DFT results

orthorhombic In6PSb5 (space group No. 25); DFT (PBEsol); lowest optical phonon at the zone centre (negative if imaginary) 31.94 cm⁻¹; mean lattice thermal conductivity at 300 K 7.241 W/(m K); mean lattice thermal conductivity at 300 K with a single isotope of each element 7.262 W/(m K)